Compound & Symmetry & Method & Remark & Result \\
\hline
Cd5TeS4 & I-4m2 & HSE06+D3 & - & net magnetic moment 0.00 μB/formula unit \\
YGa2 & P6/mmm & DFT-PBE & - & magnetic moment 0.00 μB/formula unit \\
cubic La4Ni3 & I-43d & DFT-PBEsol & - & total magnetization per formula unit 0.00 Bohr magnetons \\
orthorhombic PrNi2In & Pmma & DFT-PBEsol & another spin order may be lower & magnetic moment 1.98 μB per formula unit \\
SnSb4Se8 & F-43m & r2SCAN+rVV10 & - & total magnetic moment 0.00 μB/formula unit \\
tetragonal Ca2Ni4IrSb3 & P-4m2 & DFT-r2SCAN & - & magnetic moment per formula unit 1.16 μB \\
orthorhombic Ti3NbN2 & Cmcm & DFT-r2SCAN & - & magnetic moment 0.00 μB/formula unit \\
monoclinic Hf2ZrS6 & C2/m & DFT-r2SCAN & - & net moment 0.00 μB/formula unit \\
cubic NbRh4In3 & Im-3m & DFT-r2SCAN & - & total magnetic moment 0.00 μB/formula unit \\
monoclinic Co2NiSn2S2 & C2/m & DFT-PBEsol & - & magnetic moment per formula unit 0.19 μB \\
monoclinic LiMg3NiO5 & Cm & r2SCAN+U & - & magnetic moment 0.00 μB/formula unit \\
monoclinic HgCoAs2O7 & C2/c & PBE+U & - & magnetic moment 0.00 μB/formula unit \\
tetragonal Na2InBr3 & P4/nmm & r2SCAN+rVV10 & - & total magnetic moment 0.00 μB/formula unit \\
BaMg4Si2H2 & P42/mnm & DFT-r2SCAN & - & magnetic moment 0.00 μB per formula unit \\
G-phase Ta6Co16Si7 & - & DFT-r2SCAN & - & total magnetization per formula unit 0.00 Bohr magnetons \\
monoclinic Fe4(PO4)3(OH)3 & C2/c & r2SCAN+U & - & total magnetization per formula unit 0.00 Bohr magnetons \\